formula, symmetry, theory, remark, bulk over shear modulus, longitudinal sound speed [km/s], transverse sound speed [km/s], mean sound speed [km/s], Debye temperature [K], minimum lattice thermal conductivity [W/(m K)]
AgPd₃Ba₂Sb₄, P-4m2, r²SCAN+rVV10, "metallic, and in good metals electrons carry most of the heat", 2.72, 3.80, 1.89, 2.12, 216, 0.50